Computed values

With SevenNet-l3i5 (machine-learned potential), we obtain for hexagonal AlSrGe (P-6m2) a unit cell volume (3 atoms) of 77.25 Å³. With revPBE+D3, we obtain for B2 MgY a unit cell volume (Z = 1) of 52.04 Å³. With PET-MAD-S 1.6 (machine-learned potential), we obtain for orthorhombic Ga4P3As (Amm2) a cell volume V of 333.6 Å³ and a number of formula units Z of 2. Calculations on hexagonal Ni4CaSi (P-6m2) with DFT (r2SCAN) yield a conventional cell volume of 81.30 Å³ and a number of atoms in the cell of 6. Calculations on rhombohedral FeLi4H6 (R-3c) with r2SCAN+rVV10 yield a volume of the unit cell (hexagonal axes) of 499.6 Å³ and a number of formula units Z of 6. Calculations on orthorhombic AlAg2Sr2 (Immm) with PET-OMAD-S (machine-learned potential) yield a volume of the conventional unit cell of 261.5 Å³, a number of atoms in the cell of 10 and a volume per atom of 26.15 Å³. Calculations on cubic Bi3Hg4Ba4K4Sb (P-43m) with SevenNet-l3i5 (machine-learned potential) yield a cell volume (Z = 1) of 622.8 Å³ and a volume per atom of 38.93 Å³. Calculations on AgNiCoF6 (P42/m) with r2SCAN+U yield a cell volume V of 230.6 Å³ and a number of formula units Z of 2.